Simulation summary

- PbHf3O8 (Immm): DFT-HSE06 volume of the unit cell 309.4 Å³, number of atoms in the cell 24
- BaAgAu4Sn2 (#166): DFT-r2SCAN volume of the unit cell (hexagonal axes, 24 atoms) 567.8 Å³
- FeGa3 (#136): DFT-r2SCAN volume of the unit cell (Z = 4) 248.5 Å³
- LiNaCl2 (I-42d): SevenNet-l3i5+D3(BJ) (machine-learned potential) volume of the unit cell 381.6 Å³, number of atoms in the cell 16
- CsHBr2 (#140): DFT-r2SCAN volume of the unit cell (16 atoms) 559.6 Å³
- Ra3SrSn2O6 (#164): DFT-r2SCAN volume of the unit cell (12 atoms) 253.2 Å³
- CdSrCrBiSe6 (#216): SevenNet-l3i5 (machine-learned potential) volume of the unit cell 1139 Å³, number of formula units Z 4, volume per atom 28.48 Å³
- ordered Hf0.75Zr0.25O2 (#121): DFT-r2SCAN volume of the unit cell (24 atoms) 267.6 Å³
- Rh3Co4Pt (Pmm2): DFT-r2SCAN volume of the unit cell 102.2 Å³, number of formula units Z 1
- ScAu2 (#139): DFT-PBEsol volume of the unit cell (6 atoms) 107.0 Å³
- InGa3O6 (#8): DFT-r2SCAN volume of the unit cell 227.8 Å³, number of formula units Z 2
- La2O3 (#164): DFT (LDA) volume of the unit cell 77.91 Å³, number of formula units Z 1
- RbTcF6 (#225): r2SCAN+rVV10 volume of the unit cell (Z = 4) 800.6 Å³
- BT8 Si: DFT-r2SCAN volume of the unit cell 290.6 Å³, number of atoms in the cell 16
- Sc2Ni3Ge5 (#36): DFT-r2SCAN volume of the unit cell 604.0 Å³, number of formula units Z 4, volume per atom 15.10 Å³
- AlO(NO3) (#14): r2SCAN+rVV10 volume of the unit cell 267.1 Å³, number of atoms in the cell 24